When LuI3 in P63/mmc is calculated with r²SCAN+rVV10, the total spin moment is 0.00 μB per formula unit.
When orthorhombic BaNd2CoO5 in No. 71 is calculated with r²SCAN (remark: 4f moments left out), the total spin moment is 0.00 μB per formula unit.
We ran r²SCAN on FeSi-type ruthenium monosilicide and found that its total spin moment is 0.00 μB per formula unit.
We ran r²SCAN+rVV10 on RbTiCl3 in P63/mmc and found that its total spin moment is 0.00 μB per formula unit.
When orthorhombic La2NiP in No. 63 is calculated with LDA, the total spin moment is 0.00 μB per formula unit.
When monoclinic sodium manganese dioxide is calculated with r²SCAN+rVV10, the total spin moment is 0.00 μB per formula unit.
We ran r²SCAN on tetragonal Rb2Na4Fe2O5 in No. 136 and found that its total spin moment is 0.00 μB per formula unit.
We ran r²SCAN on delafossite AgAlO2 in R-3m and found that its total spin moment is 0.00 μB per formula unit.